First-principles data

* SrSn2N2 (R-3m, No. 166): rev-vdW-DF2 unit cell volume (hexagonal axes, Z = 3) 289.8 Å³
* Pt2NiZn (Cmmm): DFT-r2SCAN unit cell volume (8 atoms) 108.0 Å³
* Ge7C (Amm2, No. 38): DFT (LDA) unit cell volume (Z = 2) 334.8 Å³
* TaNb2Mo5 (I4/mmm, No. 139): HISS unit cell volume 257.9 Å³, number of formula units Z 2
* Cu2HN (R3m, No. 160): DFT-r2SCAN unit cell volume (hexagonal axes) 115.2 Å³, number of atoms in the cell 12
* ZrRuRhZn (Pmmm): SG4 unit cell volume (4 atoms) 59.79 Å³
* Ba2TlAlO5 (Imma): DFT-r2SCAN unit cell volume (36 atoms) 578.6 Å³, volume per atom 16.07 Å³
* CeB2C2 (Pbam, No. 55): DFT-r2SCAN unit cell volume (Z = 4) 222.0 Å³, volume per atom 11.10 Å³
* ZrSi3O8 (Cm, No. 8): SevenNet-l3i5 (machine-learned potential) unit cell volume (24 atoms) 257.7 Å³
* VNb5N6 (P-62m, No. 189): DFT-PBEsol unit cell volume (Z = 1) 121.4 Å³
* ThWCoSi2 (Cccm, No. 66): DFT-r2SCAN unit cell volume (Z = 4) 344.2 Å³
* Pb3La2Sn3S12 (Pmc21, No. 26): r²SCAN+rVV10 unit cell volume (Z = 2) 952.0 Å³